Computed values

1. Hg3Yb (P6_3/mmc): DFT (r2SCAN) energy above hull 0.0 meV/atom, cohesive energy 1.29 eV/atom, states at Fermi level 0.54 per eV per atom, unenhanced Sommerfeld coefficient 5.04 mJ/(mol K²), density 13.44 g/cm³, formation energy with spin-orbit coupling -0.481 eV/atom
2. Ti3Mn (Immm): DFT (r2SCAN) energy above hull 2 meV/atom, cohesive energy 4.38 eV/atom, states at Fermi level 0.66 per eV per atom, unenhanced Sommerfeld coefficient 6.20 mJ/(mol K²), density 5.44 g/cm³
3. CNb2Sb MAX phase: DFT (r2SCAN) energy above hull 65 meV/atom, cohesive energy 6.23 eV/atom, states at Fermi level 0.52 per eV per atom, unenhanced Sommerfeld coefficient 4.92 mJ/(mol K²), density 8.31 g/cm³, formation energy with spin-orbit coupling -0.477 eV/atom
4. Sc5RuAu4 (P4/mmm): DFT (r2SCAN) energy above hull 9 meV/atom, cohesive energy 4.84 eV/atom, states at Fermi level 0.59 per eV per atom, unenhanced Sommerfeld coefficient 13.9 mJ/(mol K²), density 9.88 g/cm³, formation energy with spin-orbit coupling -0.854 eV/atom